First-principles data

Within r²SCANh, orthorhombic RuBaO3 (space group Pmn2_1) is found to have a calculated least direct gap of 1.44 eV, a density of 6.47 g/cm³ and an energy above competing phases of 18 meV/atom.

monoclinic Rh4LaO8 (space group C2/m) was studied in HSE06, where its calculated least direct gap equals 0.74 eV.